At the SevenNet-0 (machine-learned potential) level, KNaF₂ in R3̄m, No. 166 shows a unit-cell volume (hexagonal axes) of 292.3 Å³ and a number of formula units Z of 3.
At the r²SCAN+rVV10+SOC level, Al₂InGaP₃Sb in Amm2, No. 38 shows a unit-cell volume of 376.4 Å³ and a number of atoms in the cell of 16.
At the SevenNet-0 (machine-learned potential) level, Ti₄Al₃ in Cmmm, No. 65 shows a unit-cell volume (14 atoms) of 233.3 Å³.
According to r²SCAN+rVV10, RbTa₇Mo₂N₁₀ in P6₃/mmc, No. 194 has a unit-cell volume (40 atoms) of 442.8 Å³.
According to BEEF-vdW, Li₄Sr₃SnGeN₆ in Cm, No. 8 has a unit-cell volume of 424.3 Å³ and a number of formula units Z of 2.
At the r²SCAN level, Co3Pt in Pmma shows a unit-cell volume (8 atoms) of 97.68 Å³ and a volume per atom of 12.21 Å³.
At the MS2 level, beryllium monoxide (BeO) in F4̄3m, No. 216 shows a unit-cell volume (Z = 4) of 54.47 Å³.
According to HSE, NaRbKSb in F4̄3m, No. 216 has a unit-cell volume (16 atoms) of 618.5 Å³.
According to PET-OMat-S (machine-learned potential), Cs₂Li₄UO₆ in P3̄m1, No. 164 has a unit-cell volume (13 atoms) of 197.5 Å³.
At the r²SCAN+U level, MgNiGe2O6 in C2/c shows a unit-cell volume of 432.4 Å³ and a number of atoms in the cell of 40.
According to SevenNet-0+D3(BJ) (machine-learned potential), GaAlWO6 in P-421m has a unit-cell volume (Z = 2) of 184.6 Å³.
At the GGA-PBEsol level, LaNbO4 in I41/a shows a unit-cell volume of 336.4 Å³ and a number of formula units Z of 4.